Within optB86b-vdW, XA-type CoFe2Si is found to have a total spin moment of 4.9 μB per formula unit.

the Mn-Ni-Cu-Al compound Mn3Ni4Cu2Al3 (space group Immm, orthorhombic) was studied in DFT-r2SCAN, where its magnetic moment per formula unit equals 13.12 μB.

Within DFT-PBEsol, K3LuSi2O6(OH)2 (space group P-1) is found to have a magnetic moment of 0.00 μB/formula unit.

Mn2CoAuAl4 (space group Pmmm) was studied in DFT-PBEsol (remark: another spin order may be lower), where its magnetic moment equals 4.14 μB/formula unit.